{"formula": "hexagonal dysprosium(III) hydroxide", "sg": "P63/m, No. 176", "xc": "r2SCAN", "unit cell volume (Z = 2) [Å³]": 119.4}
{"formula": "thallium tantalum selenide", "sg": "I-43m, No. 217", "xc": "r2SCAN+rVV10", "volume of the conventional unit cell (16 atoms) [Å³]": 488.0}
{"formula": "Sr2SSe", "sg": "R-3m", "xc": "MS0", "unit cell volume (hexagonal axes, 12 atoms) [Å³]": 354.4}
{"formula": "yttrium gold selenide (Y6AuSe5)", "sg": "C2/m, No. 12", "xc": "PBEsol", "volume of the unit cell (24 atoms) [Å³]": 561.8}